DFT results

Rb2IF7 in C2/c, no. 15 was studied in r2SCAN, where its cell volume per atom equals 17.0 A^3/atom.